Simulation summary

BaBiSbO6 in P-31c, at T = 600 K / r2SCAN meta-GGA / phonon thermal conductivity along the a axis 2.9 W/(m K) / b-direction phonon thermal conductivity kph 2.9 W/(m K) / c-axis lattice thermal conductivity 1.6 W/(m K)
MnF2 in Pa-3 / r2SCAN+U / zz component of the Mn electric-field-gradient tensor in its principal axis system 3.90 ×10²¹ V/m² / asymmetry parameter of the electric field gradient at Mn 0.00 / magnitude of the Mn quadrupole coupling constant 31.1 MHz / highest pure quadrupole resonance frequency of manganese 9.34 MHz / zz component of the F electric-field-gradient tensor in its principal axis system -5.50 ×10²¹ V/m² / asymmetry parameter of the electric field gradient at F 0.01
rhombohedral Ge4Sb2Te7 / r2SCAN+rVV10 / computed Eg^dir 0.27 eV / computed Eg^SOC 0.07 eV
NiP2TeO8 in P21/m / r2SCAN+U shifted to the HSE06 gap / refractive index at 589 nm at 37° to the c axis 1.82 / RI at 589 nm (along b) 1.91 / refractive index n at 47° from [100] (λ = 589 nm) 1.94